Computed values

According to PBEsol+DMFT, Ir2VAl (space group Fm-3m, No. 225) (lattice fixed to that of Mn2VAl) has a largest long-lived d-shell local moment in the paramagnetic state of 1.042 Bohr magnetons, an instantaneous d-shell moment (maximum over sites) of 2.040 Bohr magnetons and a QP mass enhancement of 1.542. At the PBEsol+DMFT level, La2Fe2O3S2 (space group I4/mmm, No. 139) (+2.4% [110] uniaxial strain) shows a largest long-lived d-shell local moment in the paramagnetic state of 3.790 Bohr magnetons and an instantaneous d-shell moment (maximum over sites) of 3.820 Bohr magnetons. At the PBEsol+DMFT level, Ba2Cu2CoO2S2 (space group I4/mmm, No. 139) shows a largest long-lived d-shell local moment in the paramagnetic state of 2.692 Bohr magnetons and an instantaneous d-shell moment (maximum over sites) of 2.747 Bohr magnetons. According to PBEsol+DMFT, Cr_Cu (site 2 of 2) in Cu2ZnGeTe4 (space group I-4, No. 82) (sublattice concentration 1/8) has a largest long-lived d-shell local moment in the paramagnetic state of 4.669 Bohr magnetons and an instantaneous d-shell moment (maximum over sites) of 4.706 Bohr magnetons. At the PBEsol+DMFT level, HfMnSe4 (space group C2/m, No. 12) shows a largest long-lived d-shell local moment in the paramagnetic state of 3.242 Bohr magnetons and an instantaneous d-shell moment (maximum over sites) of 3.464 Bohr magnetons. At the PBEsol+DMFT level, Hf4NbMoN6 (space group Amm2, No. 38) shows a largest long-lived d-shell local moment in the paramagnetic state of 0.141 Bohr magnetons, an instantaneous d-shell moment (maximum over sites) of 1.614 Bohr magnetons and a QP mass enhancement of 1.077. According to PBEsol+DMFT, MnCo4Fe4 (space group I4/mmm, No. 139) has a largest long-lived d-shell local moment in the paramagnetic state of 0.768 Bohr magnetons, an instantaneous d-shell moment (maximum over sites) of 2.195 Bohr magnetons and a QP mass enhancement of 1.906. According to PBEsol+DMFT, CrRh4CuGa2 (space group P4/mmm, No. 123) (under 2.5 GPa pressure) has a largest long-lived d-shell local moment in the paramagnetic state of 2.965 Bohr magnetons and an instantaneous d-shell moment (maximum over sites) of 3.296 Bohr magnetons. At the PBEsol+DMFT level, ordered W0.75Mo0.25Se2 (space group P-6m2, No. 187) shows a largest long-lived d-shell local moment in the paramagnetic state of 0.046 Bohr magnetons and an instantaneous d-shell moment (maximum over sites) of 1.755 Bohr magnetons. According to PBEsol+DMFT, Fe2Co2Cu5Au3 (space group Cm, No. 8) has a largest long-lived d-shell local moment in the paramagnetic state of 2.501 Bohr magnetons and an instantaneous d-shell moment (maximum over sites) of 2.706 Bohr magnetons. According to PBEsol+DMFT, Ni substituting for Mn in Heusler MnFe2Al (space group Fm-3m) (1 in 8) (remark: not the ground state) has a largest long-lived d-shell local moment in the paramagnetic state of 2.326 Bohr magnetons and an instantaneous d-shell moment (maximum over sites) of 2.793 Bohr magnetons. At the PBEsol+DMFT level, NbCo3 (space group I4/mmm, No. 139) shows a largest long-lived d-shell local moment in the paramagnetic state of 0.428 Bohr magnetons, an instantaneous d-shell moment (maximum over sites) of 1.727 Bohr magnetons and a QP mass enhancement of 1.652.